First-principles data

Compound  Space group  System  Functional  Result
Ni3Sn  I4/mmm  -3% biaxial strain in the (110) plane  PET-MAD-S 1.6 (machine-learned potential)  lowest optical phonon at the zone centre (negative if imaginary) 163.8 cm⁻¹
Ga₆AlN₇  I4̄m2  -  PET-OMat-S (machine-learned potential)  lowest optical phonon at the zone centre (negative if imaginary) 97.30 cm⁻¹; mean lattice thermal conductivity at 300 K 104.5 W/(m K); lattice thermal conductivity across the c axis at 300 K 123.0 W/(m K); mean lattice thermal conductivity at 300 K with a single isotope of each element 118.9 W/(m K)